PtCo$_{3}$ (Cmmm, No. 65) by r²SCAN → spectral width of the indefinite-permittivity range 0.00 eV, average interband dielectric loss factor ε″ over the 800–2500 nm band 44
SnNi (P6$_{3}$/mmc, No. 194) by HISS → lowest zone-center optical phonon frequency (negative if imaginary) 136.4 cm⁻¹
cristobalite-type boron arsenate, at 300 K by r²SCAN → frequency at which the normalised accumulated lattice thermal conductivity reaches 50% 95 cm⁻¹, frequency at which the normalised accumulated lattice thermal conductivity reaches 90% 190 cm⁻¹
a-O$_{60}$In$_{40}$, Si$_{O}$, mean over sites by r²SCAN (remark: the same calculation in HSE06 failed its lab check; a learned potential made the glass; only 1 of 5 sites gave a value) → transition level (2+/0) above E$_{v}$ 1.95 eV
CsNpCuS3 (Cmcm), +2% uniaxial strain along [010] by HSE (remark: doubtful) → calculated bandgap energy 1.87 eV
C$_{28}$H$_{28}$CuN$_{14}$ (P$\bar{1}$, No. 2) by r²SCAN+rVV10 → d$_{NN}$(C–H) 1.08 Å, nearest-neighbour N–N distance 1.18 Å, d$_{NN}$(C–N) 1.32 Å, nearest-neighbour C–C distance 1.37 Å, d$_{NN}$(Cu–N) 1.99 Å
SnBrI (Pnma, No. 62), +1% biaxial strain in the (001) plane by rVV10 → volume 35.0 Å³ per atom
Np$_{3}$CdK$_{2}$O$_{12}$ (C2/m, No. 12) by r²SCAN → energy above the ground-state hull 86 meV atom⁻¹, cohesion energy 5.28 eV per atom, D$_{calc}$ 5.41 g/cm3, SOC-corrected formation energy -2.563 eV per atom
ZrAu$_{2}$Te$_{3}$ (C2/m, No. 12) by r²SCAN+rVV10 → average electron effective mass 0.70 m_e
β-iron disilicide by r²SCAN → energy above the ground-state hull 0.0 meV atom⁻¹, cohesion energy 4.95 eV per atom, D$_{calc}$ 5.08 g/cm3 [measured: density = 4.93 g/cm³ (298 K, pycnometric)]
MnCrV$_{2}$ (P4/mmm, No. 123) by r²SCAN → average interband dielectric loss factor ε″ over the 800–2500 nm band 30
CrAu8Ag2 (P-1), (001) surface, 22.7 Å film by GGA-PBEsol (remark: not the ground state) → mean density of states in a window of roughly ±0.2 eV centred on E$_{F}$ 0.358 states/eV per atom, electron spin polarization in an energy window around E$_{F}$ 17.93 %, maximum atom-resolved spin moment 3.659 Bohr magnetons
SrPd2Au4 (I4/mmm) by r²SCAN → Pd quadrupolar coupling constant C$_{Q}$ (absolute value) 54.0 MHz, highest nuclear quadrupole resonance frequency of palladium 16.2 MHz
BiSnPS6 (R3), +1.5% biaxial strain in the (0001) plane by r²SCAN+D3(BJ) → volume 22.1 Å³ per atom
Ag$_{2}$GeS$_{3}$ (Cmc2$_{1}$, No. 36), S$_{Ge}$, in the growth that favours it most by r²SCAN with HSE06 band edges (remark: further charges may be stable) → defect formation energy E^f for a mid-gap Fermi level 1.15 eV
Au$_{2}$K$_{3}$ (Immm, No. 71) by r²SCAN → volume 34.6 Å³ per atom
Zn$_{4}$BeTe$_{5}$ (I$\bar{4}$, No. 82) by GGA-PBEsol → total (electronic + ionic) dielectric constant 10.9
trimagnesium dinitride (Mg$_{3}$N$_{2}$) (R$\bar{3}$c, No. 167), at 600 K by r²SCAN → median mean free path of heat carriers 14 nm, κ-weighted median phonon speed 4.9 km s⁻¹, median lifetime of heat-carrying phonons 2.6 ps
Ir$_{6}$Ba$_{5}$O$_{18}$ (Im$\bar{3}$, No. 204) by r²SCAN → modulus of elasticity in shear 52 GPa, modulus of elasticity 135 GPa
KLi4Ag3F12 (Im-3) by r²SCAN → ε$_{1}$ at 633 nm 4.1, dielectric loss factor ε″ at 633 nm wavelength 0.41
W$_{2}$NbTa (P4/mmm, No. 123) by r²SCAN → unscreened plasma frequency 7.94 eV, root mean square (RMS) electron velocity on the Fermi surface 7.55 ×10⁵ m/s, resistivity–mean free path product (ρλ) 6.72 ×10⁻¹⁶ Ω m², lowest free-carrier plasma energy 7.93 eV, maximum plasma energy ħω_p 7.94 eV, ρλ product along the best axis 6.59 ×10⁻¹⁶ Ω m²
BiSr$_{8}$Sb$_{5}$ (I$\bar{4}$, No. 82), 121Sb Mössbauer spectrum by r²SCAN+rVV10 → ⟨δ⟩ relative to InSb 1.01 mm/s
CrRa$_{5}$N$_{5}$ (C2/m, No. 12) by HSE → calculated bandgap energy 0.36 eV
Ga$_{2}$IrRhSr(001) surface (I$\bar{4}$m2, No. 119), Sr termination above Ga by r²SCAN → electron work function 2.29 eV
Hf2RhAl3 (P63/mmc) by r²SCAN → D(E$_{F}$) 0.64 per eV per atom
K3AgPu2O9 (P-3m1) by r²SCAN → in-plane (ab) hole effective mass 5.0 m_e, c-axis hole effective mass 3.4 m_e
CoHPO$_{3}$·H$_{2}$O (Pca2$_{1}$, No. 29) by r²SCAN+U+rVV10 → modulus of elasticity in shear 27.1 GPa, modulus of elasticity 69.5 GPa, Poisson ratio 0.28, D$_{calc}$ 2.96 g/cm3, incompressibility K 49.7 GPa, A$_{U}$ 1.3
Al$_{2}$Cu$_{4}$CaSr (P$\bar{6}$m2, No. 187) by r²SCAN → Sr 4d partial density of states at the Fermi level per eV per Sr atom 0.48, Ca 3d partial density of states at the Fermi level per eV per Ca atom 0.33, Cu 3d partial density of states at the Fermi level per eV per Cu atom 0.097, Al 3p partial density of states at the Fermi level per eV per Al atom 0.64
C17H9F4N (P-1) by r²SCAN+rVV10 → density-of-states mass of conduction electrons 10 m_e, conduction-band effective DOS at 300 K 8.4e+20 per cm³, gap to the next-higher conduction band 0.00 eV, m$_{h}$* 4.8 m_e, hole density-of-states effective mass 6.3 m_e, effective density of states at the valence band edge at 300 K 3.9e+20 per cm³
Cu3MgTe4 (P-43m) by r²SCAN → formation enthalpy -0.23 eV per atom
Ga$_{12}$FeSc$_{4}$ (Im$\bar{3}$m, No. 229) by r²SCAN → CIELAB lightness L* 80, CIELAB a* 1, b* value -1, chroma C* 1
V2CoIr9 (P4/mmm) by r²SCAN → principal EFG component V$_{zz}$ at the V site 0.02 ×10²¹ V/m², principal EFG component V$_{zz}$ at the Co site -3.89 ×10²¹ V/m², EFG asymmetry parameter η at the Co site 0.00, Co quadrupolar coupling constant C$_{Q}$ (absolute value) 39.5 MHz, highest nuclear quadrupole resonance frequency of cobalt 8.46 MHz